With r2SCAN, we obtain for a dilute Co solute in SrRuO3 (Pnma) (remark: it replaces Ru) a dissolution energy at saturation of -0.20 eV, a volume difference relative to the pure host of -0.9 Å³ per solute atom and a magnetic moment of the solute atom of 2.6 Bohr magnetons.
With r2SCAN, we obtain for a dilute Si solute in Nb3Cr3N (Fd-3m) (remark: it replaces Cr) a dissolution energy at saturation of -0.19 eV and a volume difference relative to the pure host of -2.0 Å³ per solute atom.
Calculations on a dilute P solute in NbCrGe (P-62m) with r2SCAN (remark: it replaces Ge) yield a dissolution energy at saturation of -0.03 eV and a volume difference relative to the pure host of -5.0 Å³ per solute atom.
Calculations on dilute-limit Mn incorporation in Ru₂SrP₂ (I4/mmm) with r2SCAN (remark: it replaces Ru) yield a dissolution energy at saturation of 0.75 eV, a volume difference relative to the pure host of -2.1 Å³ per solute atom and a magnetic moment of the solute atom of 2.6 Bohr magnetons.
With r2SCAN, we obtain for dilute-limit S incorporation in iron monoaluminide (FeAl) (P4/mmm) (remark: it replaces Fe) a dissolution energy at saturation of 3.17 eV and a volume difference relative to the pure host of 5.5 Å³ per solute atom.
Calculations on dilute-limit Nb incorporation in H-phase AlTi₂N with r2SCAN (remark: it replaces Ti) yield a dissolution energy at saturation of 0.44 eV and a volume difference relative to the pure host of 1.7 Å³ per solute atom.
With r2SCAN, we obtain for a dilute Cu solute in Mo3Al8 (C2/m) (remark: it replaces Al) a dissolution energy at saturation of 0.55 eV and a volume difference relative to the pure host of -4.1 Å³ per solute atom.
Calculations on dilute-limit Sr incorporation in 1T-vanadium diselenide with r2SCAN+rVV10 (remark: it replaces Se) yield a dissolution energy at saturation of 1.66 eV and a volume difference relative to the pure host of 23.6 Å³ per solute atom.